First-principles data

Task: estimate the DFT-r2SCAN result for Ba2ZnOsO6 in Fm-3m.
Answer: magnitude of the spin contribution to the osmium magnetic moment in the presence of SOC 0.85 Bohr magnetons and total m_s (with SOC) 1.92 μB per formula unit

Q: What does r²SCAN+rVV10 give for (NH4)2InF5 in C2/c?
A: The electron m* at 3° relative to the c axis is 0.55 m₀, the effective mass of conduction electrons along a direction inclined 3° to the reciprocal lattice vector a* is 0.62 m₀ and the electron effective mass along b is 0.63 m₀.

Q: What does r²SCAN + SOC give for electron carriers in Pr2O2Te in I4/mmm?
A: The thermoelectric power at 600 K and a carrier density of 1e+18 cm⁻³ is -772 uV/K, the thermoelectric power at 600 K and a carrier density of 1e+19 cm⁻³ is -573 uV/K, the thermoelectric power at 600 K and a carrier density of 1e+20 cm⁻³ is -374 uV/K and the thermoelectric power at 600 K and a carrier density of 1e+21 cm⁻³ is -170 uV/K.

Task: estimate the DFT-r2SCAN result for Pb2SnSe2Te in P3m1.
Answer: softest optical mode frequency at q = 0 (negative if unstable) 25.82 cm-1

Q: What does DFT-PBEsol give for HfZr2TiO8 in P-42m?
A: The enthalpy of formation is -3.41 eV/atom.

Q: What does DFT-PBEsol give for CoNi2AuN in P2/m?
A: The density of electronic states g(E) within roughly 0.4 eV on either side of the Fermi level is 1.132 states/eV per atom, the spin polarization near the Fermi level is -42.26 % and the maximum site-projected spin moment is 1.302 Bohr magnetons.

As measured, unstrained Cu2ZnSiS4 (orthorhombic, wurtzite-derived, Pmn21) has a band gap of 3.04 eV.
Q: What does PBEsol+U give for Cu2ZnSiS4 in Pmn21 (+0.75% biaxial strain in the (001) plane)?
A: The calculated bandgap is 1.67 eV.

Task: estimate the DFT-r2SCAN result for Ag2Zn2SiO5 in P-1.
Answer: density 5.49 g/cm³, ΔE vs. competing phases 25 meV/atom and cohesive energy E_c 4.36 eV/atom

Task: estimate the r²SCAN shifted to the HSE06 gap result for Cs2ZrW3O12 in C2.
Answer: threshold energy for direct absorption of 1 per micrometer 4.64 eV, calculated offset of the absorption onset above the band gap 0.24 eV, threshold energy for direct absorption of 10 per micrometer 5.16 eV, direct-transition absorption coefficient α(589 nm) 0.00 per μm and theoretical maximum power conversion efficiency of a 0.5 μm thick solar cell from direct absorption 0.0 %

Q: What does DFT-r2SCAN give for Cu2Al2TeS3 in C2 (calculated at 600 K)?
A: The phonon frequency below which 50% of the heat is carried is 33 cm-1 and the phonon frequency below which 90% of the heat is carried is 60 cm-1.

Q: What does DFT-r2SCAN give for AuIn8Bi2 in C2/m?
A: The reflectance at a wavelength of 450 nm is 74 %, the reflectance at a wavelength of 550 nm is 74 %, the reflectance at a wavelength of 633 nm is 76 % and the reflectance at a wavelength of 650 nm is 76 %.

Q: What does DFT-r2SCAN give for Ba2AgSn7 in P-4m2?
A: The NN Sn–Sn separation is 2.88 Å, the distance between the nearest silver and tin atoms is 2.98 Å and the distance between the nearest barium and silver atoms is 3.73 Å.

Q: What does DFT-r2SCAN give for BiAlCrO6 in P42nm (calculated at 300 K)?
A: The single-grain lattice thermal conductivity κ_l (a axis, 100 nm grain) is 6.2 W/(m·K), the κ_L along b in a single 100 nm grain is 6.2 W/(m·K) and the lattice thermal conductivity along the c axis within a single 100 nm grain is 5.0 W/(m·K).

Task: estimate the DFT-r2SCAN result for the (110) surface of Y3In5 in Cmcm (ending in In over In and 2 Y).
Answer: specific surface energy 0.96 J/m2

Q: What does r²SCAN + SOC give for Ba2LaInTe5 in Cmc21?
A: The r²SCAN energy gap with spin-orbit interaction is 0.81 eV.

Task: estimate the DFT-r2SCAN result for KUVO6 in P21/c.
Answer: number of electrons in occupied 3d states per V atom 2.9, centroid of the occupied V 3d PDOS (E_VBM = 0) -3.30 eV, number of electrons in occupied 2p states per O atom 4.6 and centroid of the occupied O 2p PDOS (E_VBM = 0) -2.23 eV

Task: estimate the DFT-r2SCAN result for DyY3V4O16 in C222.
Answer: electron mass parallel to the a-axis 1.0 m₀, electron effective mass along c 1.4 m₀ and electron effective mass along b 1.4 m₀

Q: What does DFT-r2SCAN give for Ti5Ru6Sb in Immm?
A: The lightness in the CIE L*a*b* color space is 80, the color coordinate a* is -1, the b* is -2 and the CIELAB chroma C* is 3.

Measurements on BeO (P63mc) find a static permittivity of 6.7 (at 10 GHz).
Q: What does DFT-PBEsol give for wurtzite BeO?
A: The ε(0) is 7.1.

Q: What does DFT-r2SCAN give for Ti2CoIr2AuAl2 in P-4m2?
A: The reflectance at a wavelength of 450 nm is 48 %, the reflectance at a wavelength of 550 nm is 43 %, the reflectance at a wavelength of 633 nm is 46 % and the reflectance at a wavelength of 650 nm is 47 %.

Q: What does r²SCAN+U give for CsTlUBr6 in P-31c?
A: The spin splitting between the valence band edges is 0.68 eV and the CBM offset between the two spin channels is 0.98 eV.

Task: estimate the DFT-r2SCAN result for CaNiRh in Imma.
Answer: calcium electric field gradient (V_zz) -0.52 ×10²¹ V/m², EFG asymmetry parameter η at the Ca site 0.91, modulus of the calcium nuclear quadrupole coupling e²Qq/h 0.509 MHz, highest pure quadrupole resonance frequency of calcium 0.099 MHz, nickel electric field gradient (V_zz) -0.64 ×10²¹ V/m² and EFG asymmetry parameter η at the Ni site 0.82

Q: What does DFT-r2SCAN give for ZrNi2Al5 in I4/mmm?
A: The per-axis rms displacement of Zr atoms from equilibrium at 0 K is 0.032 Å, the per-axis rms displacement of Ni atoms from equilibrium at 0 K is 0.042 Å and the per-axis rms displacement of Al atoms from equilibrium at 0 K is 0.050 Å.

Task: estimate the HISS result for a (110)-oriented surface of Fe3Pt2Ni in P4/mmm (5.6 Å thick).
Answer: calculated bandgap 0.00 eV